Calculations on cadmium carbonate (CdCO3) (space group R-3c, #167) (at the lattice parameters of ZnCO3) with PBE yield a conduction-band effective mass of 0.73 m₀. With LDA, we obtain for aluminum nitride (AlN) (-1.5% equibiaxial strain in (0001)) a conduction-band effective mass of 0.33 m₀. Calculations on cubic potassium bismuthide with PBEsol yield a conduction-band effective mass of 0.05 m₀. Calculations on HfNiGe (space group F-43m, #216) (-2.4% equibiaxial strain in (001)) with r2SCAN yield a conduction-band effective mass of 0.69 m₀.